Simulation summary

* K2UCl6 (I4/mmm): r²SCAN+rVV10 conventional cell volume 1153 Å³, number of formula units Z 4, volume per atom 32.03 Å³
* tetragonal Al₄NSb₃ (#115): PBEsol conventional cell volume (Z = 1) 181.8 Å³
* GaVO4 (I-4): r²SCAN conventional cell volume 233.7 Å³, number of formula units Z 2
* Ga2AlBN4 (P-6m2): PBEsol conventional cell volume 79.23 Å³, number of atoms in the cell 8
* HfPtGe (Pnma): HSE06 conventional cell volume (12 atoms) 201.4 Å³, volume per atom 16.78 Å³
* ScRh3Sn2 (P-3m1): r²SCAN conventional cell volume (6 atoms) 100.3 Å³
* Y3Rh9Ga3Si2 (P-62m): r²SCAN conventional cell volume 266.9 Å³, number of formula units Z 1
* orthorhombic CaAu₂Si₂ (#69): PBEsol conventional cell volume (Z = 4) 370.4 Å³, volume per atom 18.52 Å³
* trigonal Cd₂EuSb₂ (#164): r²SCAN conventional cell volume (5 atoms) 149.6 Å³, volume per atom 29.91 Å³
* monoclinic Na₂TaSbO₆ (#14): r²SCAN conventional cell volume 230.0 Å³, number of atoms in the cell 20, volume per atom 11.50 Å³
* SeO2 (P41): r²SCAN+rVV10 conventional cell volume (Z = 4) 193.4 Å³
* trigonal Np₂O₂S (#164): r²SCAN conventional cell volume 91.30 Å³, number of formula units Z 1, volume per atom 18.26 Å³